Calculated properties

Within r²SCAN+U, bismuth manganese oxide (Bi12MnO20) (space group #5) is found to have an elastic stiffness constant C44 of 25.4 GPa, an elastic stiffness constant C55 of 43.9 GPa, an elastic stiffness constant C66 of 24.5 GPa, an elastic stiffness constant C15 of 0.7 GPa, an elastic stiffness constant C25 of -4.0 GPa and an elastic stiffness constant C35 of 0.6 GPa. Within r2SCAN, strontium gallium oxide (SrGa4O7) (space group #15) is found to have an elastic stiffness constant C46 of 7.6 GPa. cobalt rhodium arsenide (Co3RhAs4) (space group #6) was studied in r2SCAN, where its elastic stiffness constant C44 equals 74.5 GPa, its elastic stiffness constant C55 equals 98.4 GPa, its elastic stiffness constant C66 equals 96.4 GPa, its elastic stiffness constant C15 equals -2.2 GPa, its elastic stiffness constant C25 equals -5.5 GPa and its elastic stiffness constant C35 equals 5.5 GPa. lanthanum zirconium oxide (La4Zr3O12) (space group #1) was studied in r2SCAN, where its elastic stiffness constant C44 equals 54.7 GPa, its elastic stiffness constant C55 equals 59.3 GPa, its elastic stiffness constant C66 equals 73.8 GPa, its elastic stiffness constant C14 equals 1.9 GPa, its elastic stiffness constant C15 equals 15.2 GPa and its elastic stiffness constant C16 equals -6.3 GPa. Within r2SCAN, the Ni-Cu compound Ni3Cu (space group #12) is found to have an elastic stiffness constant C11 of 362 GPa, an elastic stiffness constant C12 of 109 GPa, an elastic stiffness constant C13 of 135 GPa, an elastic stiffness constant C22 of 356 GPa, an elastic stiffness constant C23 of 153 GPa and an elastic stiffness constant C33 of 322 GPa. alpha-P4S4 was studied in r²SCAN+rVV10, where its elastic stiffness constant C46 equals -0.8 GPa. Within r2SCAN, orthorhombic PbHfO3 (space group #55) is found to have an elastic stiffness constant C11 of 201 GPa, an elastic stiffness constant C12 of 87.4 GPa, an elastic stiffness constant C13 of 64.2 GPa, an elastic stiffness constant C22 of 276 GPa, an elastic stiffness constant C23 of 95.2 GPa and an elastic stiffness constant C33 of 261 GPa. Within r2SCAN, ScPdPt2 (space group P4/mmm) is found to have an elastic stiffness constant C11 of 274 GPa, an elastic stiffness constant C12 of 166 GPa, an elastic stiffness constant C13 of 156 GPa, an elastic stiffness constant C33 of 271 GPa, an elastic stiffness constant C44 of 101 GPa and an elastic stiffness constant C66 of 113 GPa.